According to MACE-MPA-0 (machine-learned potential), Ru2Si (Pnma) has a unit cell volume of 157.7 Å³ and a number of formula units Z of 4. According to DFT (LDA), CdSn$_{2}$O$_{2}$Br$_{2}$ (No. 12) has a volume of the unit cell (14 atoms) of 289.6 Å³. At the DFT-PBEsol level, tetragonal YOCl shows a volume of the unit cell of 98.12 Å³ and a number of formula units Z of 2. According to vdW-DF-cx, InB$_{2}$N$_{3}$ (No. 8) has a volume of the conventional unit cell of 257.9 Å³, a number of formula units Z of 4 and a volume per atom of 10.74 Å³.